{"formula": "MgZnSiO4", "sg": "Pnma", "xc": "r2SCAN+U, scaled to measurement", "Mn²⁺ emission energy (r2SCAN+U) [eV]": 1.91}
{"formula": "CaAgAsO4", "sg": "Cmcm", "xc": "r2SCAN+U, scaled to measurement", "Mn²⁺ emission energy (r2SCAN+U) [eV]": 2.19}
{"formula": "Sr2MgTeO6", "sg": "C2/m", "case": "ion: Mn2+", "xc": "r2SCAN+U, scaled to measurement", "Mn²⁺ emission energy (r2SCAN+U) [eV]": 2.07}
{"formula": "MgAl2S4 (magnesium thioaluminate)", "sg": "P-3m1", "xc": "r2SCAN+U, scaled to measurement", "Mn²⁺ emission energy (r2SCAN+U) [eV]": 1.59}
{"formula": "Mg2Ge3O8", "sg": "P4332", "xc": "r2SCAN+U, scaled to measurement", "Mn²⁺ emission energy (r2SCAN+U) [eV]": 2.39}